optB88-vdW run on In2Pd4Ca (P42/mnm, #136), (1 0 0) face, 3.9 Å thick film (remark: doubtful: it includes the strain energy of another functional's geometry) finished: surface formation energy = 1.24 J/m2
r²SCAN run on PdIr2Rh3 (P4/mmm, #123) finished: N(E_F) = 1.23 per eV per atom